CaRh₆P₄ (space group P6̄m2, no. 187) by r2SCAN meta-GGA → speed of longitudinal sound waves 5.92 km/s, shear-wave speed cs 2.68 km/s, Debye velocity 3.02 km/s, Debye temperature 372 K